At the HSE06 level, BeCN₂ in I4̄2d ((001) biaxial strain, ε = -0.75%) shows a (001) out-of-plane strain of 0.379 %.